Calculated properties

Formula & Space group & Theory & Result \\
\hline
tetragonal Mg$_{2}$SSe & P$\bar{4}$m2, tetragonal & GGA-PBEsol & density 2.730 g/cm3; mean nearest-neighbor separation 2.486 Å; lattice constant a 4.098 Å; cell length c 5.782 Å; average Mg-site bond length (4 nearest neighbors) 2.508 Å \\
hexagonal WMoSe$_{4}$ & P$\bar{6}$m2, hexagonal & rev-vdW-DF2 & density 8.020 g/cm3; mean nearest-neighbor separation 2.543 Å; lattice constant a 3.302 Å; cell length c 13.06 Å; average Se-site bond length (3 nearest neighbors) 2.543 Å \\